{"compound": "orthorhombic TiMoFe", "space_group": "Imma, No. 74", "method": "MACE-MPA-0 (machine-learned potential)", "unit cell volume [Å³]": 177.1, "number of atoms in the cell": 12}
{"compound": "H6Si2C2O3", "space_group": "P321", "method": "r2SCAN+rVV10", "volume of the conventional unit cell (Z = 1) [Å³]": 164.5}
{"compound": "trigonal Ta2W", "space_group": "P-3m1, No. 164", "method": "EAM (force field)", "unit-cell volume (Z = 1) [Å³]": 51.61}
{"compound": "rhombohedral ordered Cd0.75Zn0.25S0.5Te0.5", "space_group": "R3m, No. 160", "method": "r2SCAN+rVV10", "cell volume V (hexagonal axes, 24 atoms) [Å³]": 672.2}
{"compound": "rhombohedral MnFe4CoSi2", "space_group": "R3m, No. 160", "method": "r²SCAN", "unit cell volume (hexagonal axes, 24 atoms) [Å³]": 265.9, "volume per atom [Å³]": 11.08}
{"compound": "monoclinic BaFe2Te3", "space_group": "Pm, No. 6", "method": "r2SCAN+rVV10", "cell volume [Å³]": 360.7, "number of formula units Z": 2, "volume per atom [Å³]": 30.06}
{"compound": "Cs2Pb(OH)6", "space_group": "R-3", "method": "r²SCAN", "volume of the conventional unit cell (hexagonal axes, Z = 3) [Å³]": 599.9, "volume per atom [Å³]": 13.33}
{"compound": "monoclinic C4H6ClN3Zn", "space_group": "P21/c, No. 14", "method": "r2SCAN+rVV10", "cell volume V [Å³]": 652.8, "number of formula units Z": 4}
{"compound": "RbMnCrF6", "space_group": "P312", "method": "r2SCAN+U", "cell volume (9 atoms) [Å³]": 153.8}
{"compound": "cubic Li2AuSn", "space_group": "F-43m, No. 216", "method": "PBEsol", "unit cell volume [Å³]": 266.7, "number of formula units Z": 4}
{"compound": "Mg4SnGeO8", "space_group": "F-43m", "method": "r²SCAN", "unit cell volume [Å³]": 596.3, "number of formula units Z": 4}
{"compound": "monoclinic C6H8Cl2N2Pt", "space_group": "P2/c, No. 13", "method": "r2SCAN+rVV10", "unit cell volume [Å³]": 425.1, "number of atoms in the cell": 38}